Computed values

compound	symmetry	system	theory	remark	result
Zr3Be2Ge2	Immm	-	phonons alone in PBEsol, at 300 K	-	electron mean free path at room temperature 9.8 nm
La₂O	P4/mmm	-	HSE	-	near-Fermi-level density of states (DOS, window half-width ≈ 0.2 eV) 0.798 states/eV per atom; Fermi-surface average of vF 4.711 10⁵ m/s
LaY	P6̄m2	-	GGA-PBEsol	-	elastic Debye temperature θD 178.7 K
Ag₂Au₂Ti₇Zr	I4mm	(001) biaxial strain, ε = +0.75%	EAM (force field)	doubtful: it relaxed to a cell whose proportions differ from the given one's by over 8%	cell volume per atom 18.5 Å³/atom